According to r²SCAN, potassium nickel(IV) periodate (#149) has a hull distance of 0.0 meV atom⁻¹, an atomization energy per atom of 3.51 eV atom⁻¹, a ρ_calc of 4.12 g/cm^3 and a ΔEf with SOC of -0.855 eV atom⁻¹.

According to r²SCAN, YRhZn (#62) has an ε1 at 633 nm of -2.1 and an imaginary part of the relative permittivity at 633 nm of 24.

At the r²SCAN+rVV10 level, BiB2Se6 (P2/c) shows a heat of formation of -0.20 eV atom⁻¹.

At the LDA level, NiRhF₆ (#148) shows a magnetic moment per atom of 0.36 Bohr magnetons per atom.

According to GGA-PBEsol, Pb₄Sn₂S₃Se₃ (#8) has a heat of formation of -0.51 eV atom⁻¹.

According to r²SCAN, DyGa (#63) has a 11 component of the elastic stiffness tensor in Voigt notation of 116 GPa, a 12 component of the elastic stiffness tensor in Voigt notation of 45.7 GPa, a 13 component of the elastic stiffness tensor in Voigt notation of 54.1 GPa, a 22 component of the elastic stiffness tensor in Voigt notation of 144 GPa, a 23 component of the elastic stiffness tensor in Voigt notation of 37.1 GPa and a 33 component of the elastic stiffness tensor in Voigt notation of 129 GPa.

At the LDA level, ZnPtF₆ (#163) (remark: doubtful: it includes the strain energy of another functional's geometry) shows a heat of formation of -1.93 eV atom⁻¹.

At the GW (G0W0 from r²SCAN) level, Hf₃GeO₈ (#121) shows a calculated band gap of 6.92 eV.